Cu2O, doped with 10^18 cm⁻³ Na and 10^18.5 cm⁻³ S, grown at 1100 °C with anion share 0.4 was studied in VASP (PBEsol), where its supersaturation Δμ equals 1.39 eV.

beryllium-doped AlSb with a dopant concentration of 10^19.5 cm⁻³, grown at 900 °C and anion share 1 was studied in HSE (33% exact exchange) defect and phase energies with PBEsol corrections in mass action, where its supersaturation Δμ equals -0.109 eV.

Within HSE (33% exact exchange) defect and phase energies in mass action, beryllium-doped GaP with a dopant concentration of 10^19.3 cm⁻³, grown at 1000 °C and anion share 0.5 is found to have a supersaturation Δμ of -0.0572 eV.